formula & symmetry & method & result \\
\hline
CeBa$_2$SbO$_6$ & C2/m & r2SCAN+U & V$_{zz}$ at the Ba nucleus -3.45 ×10²¹ V/m²; EFG asymmetry parameter η at the Ba site 0.65; modulus of the barium nuclear quadrupole coupling e²Qq/h 19.7 MHz; maximum barium nuclear quadrupole resonance (NQR) frequency 10.5 MHz; V$_{zz}$ at the Sb nucleus 0.22 ×10²¹ V/m²; EFG asymmetry parameter η at the Sb site 0.98 \\
Al$_2$ZnY$_2$ & P4/mbm & r²SCAN & V$_{zz}$ at the Y nucleus -6.39 ×10²¹ V/m²; EFG asymmetry parameter η at the Y site 0.34; V$_{zz}$ at the Zn nucleus -0.59 ×10²¹ V/m²; EFG asymmetry parameter η at the Zn site 0.00; modulus of the zinc nuclear quadrupole coupling e²Qq/h 1.74 MHz; maximum zinc nuclear quadrupole resonance (NQR) frequency 0.522 MHz \\
CoFeP & Pnma & r²SCAN & V$_{zz}$ at the P nucleus -2.32 ×10²¹ V/m²; EFG asymmetry parameter η at the P site 0.27 \\
Co2Rh4Pt3 & C2/m & r²SCAN & V$_{zz}$ at the Co nucleus 3.95 ×10²¹ V/m²; EFG asymmetry parameter η at the Co site 0.61; modulus of the cobalt nuclear quadrupole coupling e²Qq/h 40.2 MHz; maximum cobalt nuclear quadrupole resonance (NQR) frequency 8.26 MHz \\
ScPt2Au & I-4m2 & r²SCAN & V$_{zz}$ at the Sc nucleus -0.86 ×10²¹ V/m²; EFG asymmetry parameter η at the Sc site 0.00; modulus of the scandium nuclear quadrupole coupling e²Qq/h 4.59 MHz; maximum scandium nuclear quadrupole resonance (NQR) frequency 0.985 MHz \\
CsPO$_2$N$_2$H$_4$ & P4$_3$2$_1$2 & r²SCAN & V$_{zz}$ at the Cs nucleus -2.32 ×10²¹ V/m²; EFG asymmetry parameter η at the Cs site 0.36; modulus of the cesium nuclear quadrupole coupling e²Qq/h 0.193 MHz; maximum cesium nuclear quadrupole resonance (NQR) frequency 0.041 MHz; V$_{zz}$ at the P nucleus -3.87 ×10²¹ V/m²; EFG asymmetry parameter η at the P site 0.80 \\
Zr6CoSe2 & P-62m & r²SCAN & V$_{zz}$ at the Co nucleus 5.81 ×10²¹ V/m²; EFG asymmetry parameter η at the Co site 0.00; modulus of the cobalt nuclear quadrupole coupling e²Qq/h 59.0 MHz; maximum cobalt nuclear quadrupole resonance (NQR) frequency 12.6 MHz; V$_{zz}$ at the Se nucleus -5.86 ×10²¹ V/m²; EFG asymmetry parameter η at the Se site 0.00 \\
Y2MnO2Se2 & C2/m & r²SCAN & V$_{zz}$ at the O nucleus 2.05 ×10²¹ V/m²; EFG asymmetry parameter η at the O site 0.10; modulus of the oxygen nuclear quadrupole coupling e²Qq/h 1.27 MHz; maximum oxygen nuclear quadrupole resonance (NQR) frequency 0.379 MHz; V$_{zz}$ at the Se nucleus -2.49 ×10²¹ V/m²; EFG asymmetry parameter η at the Se site 0.14 \\
CoRaIO$_6$ & P312 & r²SCAN & V$_{zz}$ at the Ra nucleus -50.4 ×10²¹ V/m²; EFG asymmetry parameter η at the Ra site 0.00; V$_{zz}$ at the Co nucleus 1.57 ×10²¹ V/m²; EFG asymmetry parameter η at the Co site 0.00; modulus of the cobalt nuclear quadrupole coupling e²Qq/h 16.0 MHz; maximum cobalt nuclear quadrupole resonance (NQR) frequency 3.42 MHz \\
La7ScAl8O24 & Pm-3m & r²SCAN & V$_{zz}$ at the Sc nucleus 0.00 ×10²¹ V/m²; V$_{zz}$ at the Al nucleus -0.052 ×10²¹ V/m²; EFG asymmetry parameter η at the Al site 0.00; modulus of the aluminum nuclear quadrupole coupling e²Qq/h 0.183 MHz; maximum aluminum nuclear quadrupole resonance (NQR) frequency 0.055 MHz \\
Y$_3$AsTe$_2$ & C2/m & r2SCAN+rVV10 & V$_{zz}$ at the As nucleus 0.33 ×10²¹ V/m²; EFG asymmetry parameter η at the As site 0.32; modulus of the arsenic nuclear quadrupole coupling e²Qq/h 2.52 MHz; maximum arsenic nuclear quadrupole resonance (NQR) frequency 1.28 MHz \\
Ga$_2$RuCa & Pnma & r²SCAN & V$_{zz}$ at the Ca nucleus -2.14 ×10²¹ V/m²; EFG asymmetry parameter η at the Ca site 0.69; modulus of the calcium nuclear quadrupole coupling e²Qq/h 2.11 MHz; maximum calcium nuclear quadrupole resonance (NQR) frequency 0.428 MHz; V$_{zz}$ at the Ru nucleus 6.51 ×10²¹ V/m²; EFG asymmetry parameter η at the Ru site 0.82 \\
ScPd2Ga & P63/mmc & r²SCAN & V$_{zz}$ at the Sc nucleus -2.21 ×10²¹ V/m²; EFG asymmetry parameter η at the Sc site 0.00; modulus of the scandium nuclear quadrupole coupling e²Qq/h 11.8 MHz; maximum scandium nuclear quadrupole resonance (NQR) frequency 2.52 MHz; V$_{zz}$ at the Pd nucleus -3.49 ×10²¹ V/m²; EFG asymmetry parameter η at the Pd site 0.00 \\
Cu$_2$ZrGe$_2$ & I4/mmm & r²SCAN & V$_{zz}$ at the Zr nucleus 2.53 ×10²¹ V/m²; EFG asymmetry parameter η at the Zr site 0.00; modulus of the zirconium nuclear quadrupole coupling e²Qq/h 10.8 MHz; maximum zirconium nuclear quadrupole resonance (NQR) frequency 3.23 MHz; V$_{zz}$ at the Cu nucleus 0.40 ×10²¹ V/m²; EFG asymmetry parameter η at the Cu site 0.00 \\
Nb2Ir2InSb & I-42d & r²SCAN & V$_{zz}$ at the Nb nucleus 2.68 ×10²¹ V/m²; EFG asymmetry parameter η at the Nb site 0.93; modulus of the niobium nuclear quadrupole coupling e²Qq/h 20.7 MHz; maximum niobium nuclear quadrupole resonance (NQR) frequency 3.20 MHz; V$_{zz}$ at the In nucleus -0.67 ×10²¹ V/m²; EFG asymmetry parameter η at the In site 0.00 \\
Nb5Si3N & P63/mcm & r²SCAN & V$_{zz}$ at the Si nucleus 4.48 ×10²¹ V/m²; EFG asymmetry parameter η at the Si site 0.69; V$_{zz}$ at the N nucleus -0.74 ×10²¹ V/m²; EFG asymmetry parameter η at the N site 0.00; modulus of the nitrogen nuclear quadrupole coupling e²Qq/h 0.364 MHz; maximum nitrogen nuclear quadrupole resonance (NQR) frequency 0.273 MHz \\